Simulation summary

Calculations on TiRh<sub>2</sub>Al<sub>8</sub> (Immm, no. 71) with r2SCAN meta-GGA yield a bulk modulus of 130 GPa.